Computed values

With PBEsol, we obtain for GeSiO4 (Cc) a unit cell volume of 362.3 Å³ and a number of formula units Z of 4.
With SOGGA, we obtain for Ta4CuNi2 (Cmmm) a conventional cell volume (Z = 2) of 202.2 Å³.
With PBE+U, we obtain for Gd2Rh12Sb7 (P-3) a volume of the unit cell of 391.2 Å³, a number of formula units Z of 1 and a volume per atom of 18.63 Å³.
With SevenNet-0 (machine-learned potential), we obtain for MgCr5TeSe7 (R3m) a cell volume V (hexagonal axes, 42 atoms) of 948.3 Å³.
With r2SCAN+U, we obtain for Ca8Cr7SbF40 (P-1) a conventional cell volume of 810.9 Å³ and a number of atoms in the cell of 56.
Calculations on Li4UO2N2 (Im-3m) with HSE06 yield a unit cell volume (54 atoms) of 632.3 Å³.
Calculations on Sn5GeSe6 (C2/m) with MACE-MPA-0 (machine-learned potential) yield a unit cell volume (Z = 2) of 643.1 Å³.
Calculations on GaGeP (Pmn21) with r²SCAN yield a volume of the conventional unit cell of 506.4 Å³ and a number of formula units Z of 8.
Calculations on CsCoScTe3 (Cmcm) with r2SCAN+rVV10 yield a unit cell volume of 785.3 Å³ and a number of formula units Z of 4.
With r2SCAN+D3(BJ), we obtain for N (R-3c) (remark: doubtful: two programs disagree under rev-vdW-DF2) a cell volume V (hexagonal axes) of 918.8 Å³ and a number of atoms in the cell of 48.
With r2SCAN+U, we obtain for Sr3CoNbO7 (I41cd) a unit cell volume (96 atoms) of 1295 Å³ and a volume per atom of 13.49 Å³.
With PBE+D3(BJ), we obtain for InS (F-43m) a volume of the conventional unit cell of 240.9 Å³ and a number of atoms in the cell of 8.
With r2SCAN+rVV10, we obtain for ZrMoS2Te2 (P-6m2) a volume of the unit cell (6 atoms) of 135.8 Å³.
With PET-OMat-S (machine-learned potential), we obtain for BaSrBi (Imm2) a cell volume (Z = 4) of 522.9 Å³ and a volume per atom of 43.58 Å³.
Calculations on VRuSi (I4mm) with PBEsol yield a volume of the unit cell of 75.22 Å³ and a number of formula units Z of 2.
With PBEsol, we obtain for B1 BaSe a unit-cell volume of 282.1 Å³, a number of atoms in the cell of 8 and a volume per atom of 35.27 Å³.
With r²SCAN, we obtain for DyGa (Cmcm) a unit cell volume (Z = 4) of 189.1 Å³ and a volume per atom of 23.64 Å³.
With MACE-MPA-0 (machine-learned potential), we obtain for FeIr3 (P63/mmc) (remark: not the ground state) a unit cell volume (Z = 2) of 110.9 Å³.
Calculations on Zr4Co3NiBi4 (P-43m) with PBEsol yield a unit cell volume (Z = 1) of 232.8 Å³ and a volume per atom of 19.40 Å³.
With MACE-MPA-0 (machine-learned potential), we obtain for Zr6PdGa (Pm-3) a volume of the unit cell of 163.9 Å³, a number of formula units Z of 1 and a volume per atom of 20.48 Å³.
With PBEsol, we obtain for Ba2Sr3Pd (Immm) a volume of the unit cell (Z = 2) of 567.7 Å³.
Calculations on Be36(CAsN)(CN2)35 (Fmm2) with r²SCAN yield a volume of the unit cell (576 atoms) of 5535 Å³.
With PBEsol, we obtain for CrRh3 (Pm-3m) a cell volume V (4 atoms) of 52.27 Å³.
With PBE, we obtain for TmEr4Ni2Sn (I4/mcm) a unit cell volume of 760.0 Å³ and a number of atoms in the cell of 32.
With PET-MAD-S 1.6+D3(BJ) (machine-learned potential), we obtain for 2H-ZnSe a unit-cell volume (4 atoms) of 89.54 Å³.
Calculations on CoCu2 (I4/mmm) with PBEsol yield a unit-cell volume of 66.23 Å³, a number of formula units Z of 2 and a volume per atom of 11.04 Å³.
With r²SCAN, we obtain for NdTi5Sb (R3m) a conventional cell volume (hexagonal axes) of 458.2 Å³ and a number of formula units Z of 3.
With r2SCAN+rVV10, we obtain for O3-NaScO2 (R-3m) a cell volume V (hexagonal axes, 12 atoms) of 138.2 Å³.
Calculations on ZrMo3S5Te3 (P3m1) with r2SCAN+D3(BJ) yield a unit cell volume (Z = 1) of 254.0 Å³.
Calculations on CuAu-ordered GaAlN2 with r²SCAN yield a unit cell volume (4 atoms) of 43.64 Å³.
Calculations on Ba4NiTaO8 (Cmmm) with PBEsol yield a cell volume of 421.5 Å³, a number of formula units Z of 2 and a volume per atom of 15.05 Å³.
Calculations on Y2ScBN4 (P2/m) with PET-MAD-S 1.6 (machine-learned potential) yield a unit cell volume of 97.43 Å³, a number of formula units Z of 1 and a volume per atom of 12.18 Å³.